r²SCAN run on TaCoAs (Pnma, no. 62) finished: energy above the convex hull = 64 meV per atom, cohesive energy (E_coh) = 5.56 eV/atom, density of states at the Fermi energy = 0.40 per eV per atom, bare electronic specific heat coefficient γ = 2.82 mJ/(mol K²), theoretical density = 12.64 g/cc, spin-orbit-corrected formation energy per atom = -0.372 eV/atom
PBEsol+DMFT run on Rh3ReAs4 (Pm, no. 6) finished: electronic specific heat coefficient Cel/T = 9.656 mJ/(mol K²)
r2SCAN+rVV10 run on C6H12N2S2 (P2_1/c, no. 14) finished: isochoric molar heat capacity at 50 K = 42 J/(mol K), isochoric molar heat capacity at 100 K = 77 J/(mol K), isochoric molar heat capacity at 200 K = 125 J/(mol K), isochoric molar heat capacity at 298 K = 178 J/(mol K), isochoric molar heat capacity at 600 K = 317 J/(mol K), isochoric molar heat capacity at 1000 K = 411 J/(mol K)
PBEsol+DMFT run on VZn3Ga3 (R-3m, no. 166) finished: electronic specific heat coefficient Cel/T = 4.977 mJ/(mol K²)